r²SCAN predicts that KAu(SO4)2 (space group P-1) has an electron density-of-states effective mass of 16 mₑ, an effective density of states at the conduction band edge at room temperature of 1.6e+21 cm^-3, an energy separation to the next conduction band of 3.24 eV, a hole eff. mass of 3.4 mₑ, a valence-band density-of-states effective mass of 3.9 mₑ and a valence-band effective DOS at room temperature of 1.9e+20 cm^-3.
rev-vdW-DF2 predicts that La6AsP3Se2 (space group C2) has a DOS near E_F (about ±0.4 eV) of 0.359 states/eV per atom.
mBEEF predicts that a Mn dopant on a Ti site (Mn_Ti) in Ti2Si3 (space group P63/mmc) (substitution level 1/16) has a DOS near E_F (about ±0.4 eV) of 0.486 states/eV per atom, a spin polarisation near the Fermi level of 2.16 %, a net spin magnetization integrated over the cell of 3.279 μB and a maximum site-projected spin moment of 3.287 μB.
HSE06+D3(BJ) gives V4Se3S5 (space group Cm) a computed E_gap of 0.00 eV.
GGA-PBEsol gives Fe3PtNi4 (space group Pmmm) (+1% uniaxial strain along [100]) a DOS near E_F (about ±0.2 eV) of 0.887 states/eV per atom, a spin polarisation near the Fermi level of -58.91 %, a maximum site-projected spin moment of 2.841 μB, an E(ε) − E(0) of 0.987 meV atom⁻¹ and a tension-positive uniaxial stress of 2.872 GPa.
r²SCAN predicts that Cu4GeP8 (space group I41/a) has a bandgap (r2SCAN, SOC not included) of 1.37 eV.
r2SCAN with HSE06 band edges predicts that an O-site vacancy (V_O) in ZnO (remark: further charges may be stable) has a charge-state transition level (2+/0) referenced to the VBM of 1.50 eV and a charge-state transition level (2+/0) under the CBM of 1.03 eV.
r²SCAN predicts that ZnInGaSe2S2 (space group C2) (for T = 600 K) has a third- to second-order force ratio F_3/F_2 in percent at classical thermal displacements of 26, a four-phonon scattering as a percentage of all scattering of heat-carrying phonons of 15 and a percentage of κ_lat carried by phonon coherences of 3.
r²SCAN gives Cr3Co5 (space group Cmmm) an optical absorption per unit volume of a small spherical particle in water between 400 and 700 nm of 9.4 μm²/μm³ and an optical absorption per unit volume of a small spherical particle in water between 700 and 1350 nm of 3.3 μm²/μm³.
r²SCAN predicts that AgInW2O8 (space group P2/c) has an electron effective mass in a direction tilted 17 degrees from the perpendicular to the ab plane of 3.1 mₑ, an electron effective mass along b of 3.7 mₑ and an effective mass of electrons at an angle of 17° to the crystallographic a axis of 7.6 mₑ.
HSE predicts that Ti2VO4 (space group C2/m) has a magnetic moment of 0.00 Bohr magnetons per atom.
HSE06 with spin–orbit coupling gives holes in the valence band of BaHfV2O8 (space group P-3m1) a 600 K Seebeck coefficient when doped to 1e+18 carriers per cubic centimeter of 719 μV/K, a 600 K Seebeck coefficient when doped to 1e+19 carriers per cubic centimeter of 521 μV/K, a 600 K Seebeck coefficient when doped to 1e+20 carriers per cubic centimeter of 325 μV/K and a 600 K Seebeck coefficient when doped to 1e+21 carriers per cubic centimeter of 153 μV/K.